Simulation summary

Within r²SCAN+U, orthorhombic Li2GaMoF8 (space group Cmmm) is found to have a nearest neighbours (Ga–F) of 1.84 Å, a nearest neighbours (Li–F) of 2.01 Å and a nearest neighbours (Mo–F) of 2.02 Å.
Within r2SCAN, monoclinic Ce2NiS4 (space group P21/m) is found to have a states at the Fermi level per eV per atom of its element (Ce 5d) of 0.052, a states at the Fermi level per eV per atom of its element (Ce 4f) of 2.01, a states at the Fermi level per eV per atom of its element (Ni 3d) of 0.45 and a states at the Fermi level per eV per atom of its element (S 3p) of 0.092.
Within r²SCAN+D4, trigonal Bi4As2Se3 (space group P-3m1) is found to have an electron effective mass of 0.11 m_e.
MgZn2Al3 (space group Immm) was studied in r2SCAN, where its unscreened plasma energy of free electrons equals 6.41 eV, its least unscreened plasma energy over polarisations equals 5.99 eV, its lowest plasmon equals 13.88 eV, its plasmonic quality −ε1/ε2 at 633 nm equals 0.35, its sunlight absorbed by an opaque piece equals 25 % and its daylight through a 10 nm film equals 7 %.